DFT results

AlC<sub>3</sub>V<sub>4</sub> MAX phase, (10-10) facet by the study of adsorption in HSE06+D4 (starting from r²SCAN's structures) -> E<sub>ads</sub>(O) from HSE06+D4 -1.88 eV
kesterite AZTS, (100) facet by the study of adsorption in HSE06+D4 (starting from r²SCAN+rVV10's structures) -> E<sub>ads</sub>(O) from HSE06+D4 1.83 eV, E<sub>ads</sub>(S) from HSE06+D4 -0.10 eV, E<sub>ads</sub>(O) − E<sub>ads</sub>(S) (HSE06+D4) 1.93 eV